Task: estimate the DFT-PBEsol result for SnPb2S2Se (I4/mmm).
Answer: bulk modulus 58 GPa

Task: estimate the DFT (r2SCAN) result for Cr6GaGe (No. 200) (no spin).
Answer: bulk modulus 245 GPa

Task: estimate the PET-OMat-S (machine-learned potential) result for RuIrCuAg (No. 99).
Answer: bulk modulus 172 GPa

Q: What does PET-OMat-S (machine-learned potential) give for CsAu3Te2 (No. 164)?
A: The bulk modulus is 6 GPa.